Calculated properties

* Li2RuF6 in #136: r2SCAN net magnetic moment 0.00 μB per formula unit
* NbCo4Au in F-43m: r2SCAN total spin moment per formula unit 5.95 μB
* silicon ditelluride (SiTe2) in #15: r2SCAN+rVV10 total spin moment 0.00 μB per formula unit
* Ba2SbBSe5 in P21/m: r2SCAN+rVV10 total spin moment 0.00 μB/formula unit
* CuFeSe2 in P-42m: HSE06 (remark: in its own antiferromagnetic order) magnetic moment 0.00 μB per formula unit
* BaFeAsH in #129: r2SCAN total magnetic moment per formula unit 0.00 μB
* LiBaMgAlGeN4 in I-4: r2SCAN magnetic moment 0.00 μB/formula unit
* CsK3O2 in #164: HSE06 net magnetic moment 0.00 μB/formula unit
* Fe3PtNi12 in #123: optB88-vdW total spin moment 15.88 μB per formula unit
* YScPt2 in #11: r2SCAN total spin moment 0.00 μB/formula unit
* YSF in P63/mmc: r2SCAN+rVV10 total magnetic moment per formula unit 0.00 μB
* Li2Mg3Hg3 in #193: r2SCAN+rVV10 total spin moment 0.00 μB per formula unit
* Fe2Ir2Rh2Pt3 in Cm: LDA (remark: not the ground state) net moment 5.49 μB/formula unit
* Li5Fe3O8 in #5: r2SCAN+U (remark: the magnetic order is undecided) magnetic moment 3.00 μB/formula unit
* NaLiPbSnBi6 in #160: r2SCAN+rVV10 magnetic moment per formula unit 0.00 μB
* Ca6HfO8 in #225: r2SCAN magnetic moment per formula unit 0.00 μB